## TiNiH3 [Cmcm, no. 63]
r2SCAN results
conventional cell volume: 135.8 Å³
number of formula units Z: 4

## AlP [P42/mnm]
GFN1-xTB (tight binding) results
conventional cell volume: 180.1 Å³
number of atoms in the cell: 8

## potassium chloride
PBE results
conventional cell volume: 259.9 Å³
number of formula units Z: 4

## Y2ScInN4 [P4/mmm, no. 123]
LDA results
conventional cell volume: 104.1 Å³
number of formula units Z: 1
volume per atom: 13.01 Å³